Calculated properties

Q: What does HSE06+D3 give for AgZnInTe3 (C2221)?
A: The conventional cell volume (Z = 4) is 735.1 Å³.

Task: estimate the r2SCAN result for LaCuO2 (P63/mmc).
Answer: conventional cell volume (8 atoms) 144.7 Å³ and volume per atom 18.09 Å³

Task: estimate the r2SCAN result for Pb<sub>5</sub>S<sub>2</sub>I<sub>6</sub> (C2/m, No. 12).
Answer: conventional cell volume 973.4 Å³ and number of atoms in the cell 26

Q: What does PBEsol give for AlIn2GaAs3P (Cm)?
A: The conventional cell volume (16 atoms) is 394.7 Å³.

Q: What does PBEsol give for GeAs<sub>2</sub>S<sub>2</sub>Te<sub>2</sub> (Imm2, No. 44)?
A: The conventional cell volume is 332.8 Å³, the number of atoms in the cell is 14 and the volume per atom is 23.77 Å³.

Q: What does r2SCAN give for rock-salt SnSe?
A: The conventional cell volume is 217.7 Å³, the number of formula units Z is 4 and the volume per atom is 27.21 Å³.

Task: estimate the optB86b-vdW result for NaNbSe2 (P63/mmc).
Answer: conventional cell volume (Z = 2) 162.5 Å³

Task: estimate the PBEsol result for Ti<sub>4</sub>Mo<sub>3</sub>Rh intermetallic (Pmmm, No. 47).
Answer: conventional cell volume (8 atoms) 120.1 Å³ and volume per atom 15.01 Å³

Task: estimate the PBE+D3 result for tetragonal InTlSe<sub>2</sub>.
Answer: conventional cell volume 443.4 Å³ and number of atoms in the cell 16

Q: What does LDA give for the calcium selenide CaSe<sub>2</sub> (C2/c, No. 15)?
A: The conventional cell volume (Z = 4) is 287.5 Å³.

Task: estimate the r2SCAN result for the cesium scandium oxide CsScO<sub>2</sub> (Fd-3m, No. 227).
Answer: conventional cell volume (Z = 8) 732.5 Å³

Task: estimate the PBEsol result for ordered Mg<sub>0.5</sub>Zn<sub>0.5</sub>O (P-4m2, No. 115).
Answer: conventional cell volume 47.39 Å³, number of atoms in the cell 4 and volume per atom 11.85 Å³

Task: estimate the PET-OMat-S (machine-learned potential) result for Hf2TiAl (Fm-3m).
Answer: conventional cell volume 309.4 Å³ and number of formula units Z 4

Task: estimate the optB88-vdW result for GaAuSTe (Fmmm, No. 69).
Answer: conventional cell volume (32 atoms) 758.3 Å³

Q: What does MS-PBEl give for the yttrium palladium aluminum silicide Y<sub>3</sub>PdAl<sub>3</sub>Si<sub>2</sub> (P-62m, No. 189)?
A: The conventional cell volume is 175.3 Å³ and the number of atoms in the cell is 9.

Q: What does PET-OMat-S (machine-learned potential) give for EuAgAl<sub>3</sub> intermetallic (I4mm, No. 107)?
A: The conventional cell volume (10 atoms) is 211.9 Å³.

Task: estimate the optB88-vdW result for the tin lead telluride Sn<sub>3</sub>PbTe<sub>4</sub> (Pm-3m, No. 221).
Answer: conventional cell volume 279.3 Å³ and number of atoms in the cell 8

Task: estimate the r2SCAN+rVV10 result for the magnesium tantalum nitride Mg<sub>2</sub>TaN<sub>2</sub> (P-3m1, No. 164).
Answer: conventional cell volume 62.00 Å³ and number of formula units Z 1

Task: estimate the r2SCAN result for U<sub>2</sub>VO<sub>11</sub>P (I-4m2, No. 119).
Answer: conventional cell volume 584.4 Å³ and number of atoms in the cell 30

Q: What does OFR2 give for the tungsten germanide W<sub>7</sub>Ge (Pm-3, No. 200)?
A: The conventional cell volume is 125.5 Å³, the number of formula units Z is 1 and the volume per atom is 15.68 Å³.

Q: What does HSE06 give for K2FeSe2 (Ibam)?
A: The conventional cell volume (Z = 4) is 588.6 Å³.

Task: estimate the LDA result for γ2′-CdAu.
Answer: conventional cell volume 70.32 Å³ and number of formula units Z 2

Q: What does MACE-MPA-0 (machine-learned potential) give for ordered AlAs<sub>0.5</sub>Sb<sub>0.5</sub> (F-43m, No. 216)?
A: The conventional cell volume (64 atoms) is 1688 Å³ and the volume per atom is 26.37 Å³.

Q: What does r2SCAN give for the beryllium niobium nitride Be<sub>2</sub>NbN<sub>3</sub> (Cc, No. 9)?
A: The conventional cell volume is 231.6 Å³ and the number of formula units Z is 4.

Q: What does r2SCAN give for Hg4S2SeTe (Pmmm)?
A: The conventional cell volume is 189.8 Å³ and the number of formula units Z is 1.

Q: What does r2SCAN give for Ca<sub>3</sub>Ag<sub>3</sub>Au intermetallic (R-3, No. 148)?
A: The conventional cell volume (hexagonal axes, Z = 6) is 1020 Å³.

Q: What does r2SCAN give for Pt<sub>4</sub>CuAl<sub>3</sub> intermetallic (P2/m, No. 10)?
A: The conventional cell volume is 112.9 Å³ and the number of atoms in the cell is 8.

Task: estimate the PBEsol result for WCoPtNi intermetallic (P-1, No. 2) (remark: doubtful: it relaxed to a cell whose proportions differ from the given one's by over 8%).
Answer: conventional cell volume 50.63 Å³ and number of atoms in the cell 4

Task: estimate the SCAN result for the calcium tin telluride CaSnTe<sub>2</sub> (C2/m, No. 12).
Answer: conventional cell volume 258.2 Å³ and number of formula units Z 2

Task: estimate the AM05 result for the strontium titanium tin oxide Sr<sub>2</sub>TiSnO<sub>6</sub> (P4/mmm, No. 123).
Answer: conventional cell volume (10 atoms) 127.2 Å³ and volume per atom 12.72 Å³

Task: estimate the LDA result for KCo<sub>2</sub>In<sub>9</sub> intermetallic (P6/mmm, No. 191).
Answer: conventional cell volume 266.9 Å³ and number of atoms in the cell 12

Q: What does r2SCAN give for Sr<sub>4</sub>PS<sub>2</sub>Cl (Cmmm, No. 65)?
A: The conventional cell volume (16 atoms) is 459.4 Å³.